Simulation summary

W–Ta–B glass (45 at.% W, 23 at.% Ta and 32 at.% B) by r2SCAN (remark: a learned potential made the glass) -> harmonic heat capacity (100 K) 0.0980 J/(g K), harmonic heat capacity (150 K) 0.125 J/(g K), harmonic heat capacity (200 K) 0.142 J/(g K), harmonic heat capacity (250 K) 0.155 J/(g K), harmonic heat capacity (300 K) 0.164 J/(g K), harmonic heat capacity (400 K) 0.175 J/(g K)
Si0.657N0.343:H glass (33 at.% H, density 2.417 g/cm³) by r2SCAN+rVV10 (remark: a learned potential made the glass) -> mean Born charge (H) -0.53 e, mean Born charge (N) -2.86 e, mean Born charge (Si) 1.88 e
GeSbTe glass (atomic ratio Ge:Sb:Te = 50:20:30) by r2SCAN+rVV10 (remark: a learned potential made the glass; this method failed its lab check; its conductivities tend to be low) -> Allen-Feldman thermal conductivity (600 K) 0.179 W/(m K)
triclinic LiPdCl4 [P-1, no. 2] by r2SCAN+rVV10 shifted to the HSE06 gap -> calculated onset above band gap 0.04 eV, onset of direct absorption at 10 per μm 2.06 eV, efficiency of an ideal solar cell 0.5 μm thick by direct absorption 22.7 %
orthorhombic Ba3Sn5 [Cmcm, no. 63] by r2SCAN -> calculated band gap with spin-orbit coupling 0.00 eV
cubic perovskite AgNiF3 [Pm-3m] by r2SCAN+U -> largest spin moment within a sphere 1.72 μB
orthorhombic PbS3O10 [Pbcn, no. 60] by r2SCAN -> formation energy -1.36 eV per atom
rhombohedral Pb4SSe2Te [R3m, no. 160], at 6 GPa by PBE0 (remark: without LO-TO splitting) -> highest zone-center phonon 225 cm⁻¹
Sr2MnZrSe5 [Cmc21] by r2SCAN+rVV10 -> mean Bader basin volume (Sr) 19.2 Å³, mean Bader basin volume (Mn) 14.1 Å³, mean Bader basin volume (Zr) 13.8 Å³, mean Bader basin volume (Se) 33.4 Å³
tetragonal ZrAs2 (zirconium diarsenide) [P4/nmm, no. 129] by r2SCAN -> interband ε2 (0.5 eV) 31, interband ε2 (0.75 eV) 23, interband ε2 (1 eV) 11, interband ε2 (1.25 eV) 9.2, interband ε2 (1.5 eV) 16, interband ε2 (2 eV) 26
cubic MgZn7Se8 [F-43m, no. 216], point defect Vac_{Se}, site 16e at 0.63 0.63 0.63, in the growth that favours it most by r2SCAN with HSE06 band edges (remark: further charges may be stable) -> formation energy with Fermi level in mid gap 1.74 eV
orthorhombic Na3PdH4 [Pmn21, no. 31] by r2SCAN -> states at the Fermi level per eV per atom of its element (Pd 4d) 0.18, states at the Fermi level per eV per atom of its element (H 1s) 0.076
BaGaSb [P3m1] by r2SCAN+rVV10 -> rms displacement at 298 K (Ba, c) 0.113 Å, rms displacement at 298 K (Ba, perpendicular to c) 0.108 Å, rms displacement at 298 K (Ga, c) 0.112 Å, rms displacement at 298 K (Ga, perpendicular to c) 0.109 Å, rms displacement at 298 K (Sb, c) 0.116 Å, rms displacement at 298 K (Sb, perpendicular to c) 0.100 Å
orthorhombic Ba2VS3F2 [Pnma, no. 62] by r2SCAN -> elastic constant (C11) 74.2 GPa, elastic constant (C12) 39.0 GPa, elastic constant (C13) 23.1 GPa, elastic constant (C22) 81.9 GPa, elastic constant (C23) 39.7 GPa, elastic constant (C33) 57.8 GPa
trigonal LaMgPd2Ge2 [P-3m1, no. 164] by r2SCAN -> wavelength (dip in reflectance) 580 nm, reflectance (dip in reflectance) 35 %
orthorhombic IrF4 (iridium tetrafluoride) [P212121, no. 19] by r2SCAN -> effective density of valence states at 300 K 1.4e+21 per cm³, distance to the next valence band of its spin 0.00 eV, distance to the valence top of the other spin 0.20 eV
orthorhombic SrAgScTe3 [Pnma, no. 62] by r2SCAN + spin-orbit coupling -> r2SCAN gap with the coupling 0.59 eV
NiAs-type titanium monoselenide [P63/mmc, no. 194] by HSE06 (remark: doubtful: the run may have ended in a false, metastable or unconverged electronic or spin state) -> density of states within about 0.2 eV of the Fermi level 0.355 states/eV per atom
rhombohedral NaIrF6 [R-3, no. 148] by SCAN+rVV10 (remark: doubtful: it includes the strain energy of another functional's geometry) -> formation energy -2.01 eV per atom
tetragonal CoRh4CuGa2 [P4/mmm, no. 123] by r2SCAN -> unscreened plasma energy of free electrons 4.62 eV, least unscreened plasma energy over polarisations 4.41 eV, lowest plasmon 19.49 eV, plasmonic quality −ε1/ε2 at 633 nm 0.05, sunlight absorbed by an opaque piece 41 %, daylight through a 10 nm film 19 %
Mg5Ag4Bi [P4/mmm] by r2SCAN -> reflectance (450 nm) 81 %, reflectance (550 nm) 83 %, reflectance (633 nm) 82 %, reflectance (650 nm) 81 %
BaV2F12 [C2] by HSE06 -> calculated least direct gap 4.98 eV, calculated band gap with spin-orbit coupling 4.97 eV
antifluorite Li2Se [Fm-3m], (331) surface, ending in Li over Se by r2SCAN -> tensile surface stress averaged over directions 0.1 N/m
LiTlZrF6 [P312], +1.5% biaxial strain in the (0001) plane by PBEsol -> lowest optical phonon at the zone centre (negative if imaginary) 47.47 cm⁻¹, mean electronic relative permittivity 2.375, long-wavelength refractive index (mean over directions) 1.541, birefringence (extraordinary less ordinary index) 0.021
tetragonal MnFe3PtNi3 [P-4m2, no. 115] by LDA -> magnetic moment 0.02 μB per atom
CuMn5Br12 [C2/m] by r2SCAN+U+rVV10 shifted to the HSE06 gap -> calculated onset above band gap 0.07 eV, onset of direct absorption at 10 per μm 1.83 eV, direct absorption at 589 nm 6.9 per μm, efficiency of an ideal solar cell 0.5 μm thick by direct absorption 26.5 %
fcc Au(111)/cubic GaSb(111)B junction, fit 2 by r2SCAN+rVV10 (remark: this method failed a lab check: work of separation) -> work of separation 1.40 J/m²
tetragonal Cs4KPu3O12 [I4/m, no. 87] by r2SCAN+U -> magnetic moment 0.25 μB per atom
tetragonal W2Ru5ZnB2 [P4/mbm, no. 127] by r2SCAN -> colour CIELAB (L*) 78, colour CIELAB (a*) 0.00, colour CIELAB (b*) -1, colour CIELAB (C*) 1
Cu2HgSnSSe3 [Cm], -0.5% uniaxial strain along [001] by vdW-DF-cx -> volume 24.4 Å³ per atom
monoclinic Pb3TiO5 [P21, no. 4] by r2SCAN -> calculated non-polar reference's band gap 2.39 eV
InAs0.8125Sb0.1875/Cd0.75Mg0.25S0.5Se0.5 interface, (110) orientation, at the in-plane lattice constant of InAs by HSE06 + spin-orbit coupling (remark: this method failed a lab check: barrier for electrons) -> electron barrier from the first layer into the second 0.399 eV